GGA-PBEsol run on hexagonal Ca1 Ga1 Ge1 in P6₃/mmc finished: magnetic moment per formula unit = 0.00 μB
HSE run on tetragonal sodium rhenate(VII) (NaReO₄) in I4₁/a finished: magnetic moment per formula unit = 0.00 μB
r²SCAN+rVV10 run on trigonal calcium magnesium nitride (CaMg₂N₂) in P-3m1 finished: net magnetic moment = 0.00 μB per formula unit
LDA run on monoclinic Co1 Fe1 Ni1 Pt1 in P2/m (remark: another spin order may be lower) finished: magnetic moment per formula unit = 5.10 μB
r²SCAN+rVV10 run on cubic Ba3 Bi4 O12 in Im-3m finished: net magnetic moment = 0.00 μB/formula unit
r²SCAN run on orthorhombic B1 C1 N4 Sm3 in Imm2 (remark: 4f moments left out) finished: magnetic moment per formula unit = 0.00 μB
r²SCAN run on rhombohedral iridium(VI) oxide (IrO₃) in R-3c finished: net moment m per formula unit = 0.00 μ_B
r²SCAN run on tetragonal Ba1 La2 S5 Zn1 in I4/mcm finished: total moment μ_tot = 0.00 μB per formula unit
r²SCAN run on trigonal Ca1 Cl6 Zn2 in P-31m finished: total magnetic moment = 0.00 μB per formula unit
r²SCAN run on tetragonal C1 La3 N1 Sn1 in P4mm finished: magnetic moment = 0.00 μB/formula unit
TASK run on orthorhombic uranium digermanide (UGe₂) in Cmmm (remark: other calculations of this phase find no net moment) finished: net magnetic moment = 2.20 μB/formula unit
r²SCAN run on hexagonal As1 Mn2 P1 in P-6m2 (remark: other calculations of this phase find no net moment) finished: magnetic moment = 5.58 μB/formula unit